Simulation summary

Formula  Space group  Case  Functional  Remark  Result  observed
F11 H2 K1 Ti2  P-1, triclinic  -  r2SCAN shifted to the HSE06 gap  -  index of refraction at 36° to the a-axis for a wavelength of 589 nm 1.49; n(589 nm) at 32° from the b axis 1.50; refractive index n for 589 nm light polarised at 47° to the c axis 1.51  -
a-HfO<sub>2</sub> covered by crystalline HfZrN<sub>2</sub>, with 4.5 interfacial O atoms per nm²  -  -  r²SCAN  a learned potential made the glass; this method failed its lab check  WF_eff 4.065 eV  -
PdSe  R3m  -  r²SCAN  -  crystal density 7.96 g cm⁻³; energy relative to competing phases 57 meV per atom; DOS at E<sub>F</sub> 0.44 per eV per atom  PdSe (P42/m): density 7.8 g/cm³
Hf2 N1 Sc2 Sn2  I4/mmm, tetragonal  -  r²SCAN  -  mean ε2 over 800–2500 nm (interband only, no Drude term) 25  -
Cu8 Ni4 Sr1  I4/mmm, tetragonal  -  r²SCAN  -  bulk modulus B 129 GPa  -
Al1 Co3 Zr2  P6<sub>3</sub>/mmc, hexagonal  (10-10) face, 13.1 Å film  GGA-PBEsol  -  E<sub>vac</sub> − E<sub>F</sub> 3.86 eV  -
Ba1 Sr5 Te6  C2/m, monoclinic  holes  r2SCAN with spin–orbit coupling  -  (S²σ/τ)_max at T = 300 K 5.6 ×10¹⁰ W/(m K² s); (S²σ/τ)_max at T = 600 K 15 ×10¹⁰ W/(m K² s); (S²σ/τ)_max at T = 900 K 26 ×10¹⁰ W/(m K² s)  -
Ir1 Si1 Y2  Amm2, orthorhombic  -  r²SCAN  -  bulk modulus B 99 GPa  -